DFT results

At the GFN1-xTB (tight binding) level, W$_2$Nb$_2$SSe$_7$ [P3m1] (remark: doubtful: it relaxed to a cell whose proportions differ from the given one's by over 8%) shows a unit cell volume of 216.6 Å³ and a number of formula units Z of 1.

At the MACE-MPA-0 (machine-learned potential) level, CoPdNi [Imm2] shows a unit cell volume (Z = 2) of 75.83 Å³.

At the PET-OMAD-S (machine-learned potential) level, MgAgIn [F$\bar{4}$3m] shows a unit cell volume (Z = 4) of 270.6 Å³ and a volume per atom of 22.55 Å³.

At the GGA-PBEsol level, Pb5Se4Te [I4/mmm] shows a unit cell volume of 589.2 Å³, a number of formula units Z of 2 and a volume per atom of 29.46 Å³.

According to r2SCAN meta-GGA, Mg2ZnSe2S [Cmc21] has a unit cell volume (Z = 4) of 572.9 Å³.

According to r²SCAN+U, CuNiF4 [P21/c] has a unit cell volume (Z = 2) of 134.2 Å³.

According to r2SCAN meta-GGA, Pr$_3$Rh$_4$Pb$_{13}$ [Pm$\bar{3}$n] has a unit cell volume of 1026 Å³ and a number of formula units Z of 2.

At the r2SCAN meta-GGA level, Au$_6$MgCu$_7$ [Amm2] shows a unit cell volume (28 atoms) of 405.9 Å³.

At the GGA-PBEsol level, In$_3$B$_2$As$_5$ [R3m] shows a unit cell volume (hexagonal axes, Z = 3) of 660.5 Å³.

According to PET-OMat-S (machine-learned potential), PuSi [Pnma] has a unit cell volume of 172.8 Å³ and a number of atoms in the cell of 8.

According to revPBE, delafossite CuFeO$_2$ has a unit cell volume (hexagonal axes) of 143.0 Å³, a number of atoms in the cell of 12 and a volume per atom of 11.92 Å³.

At the GGA-PBE level, LuF$_3$ [P$\bar{3}$m1] shows a unit cell volume of 55.22 Å³, a number of atoms in the cell of 4 and a volume per atom of 13.81 Å³.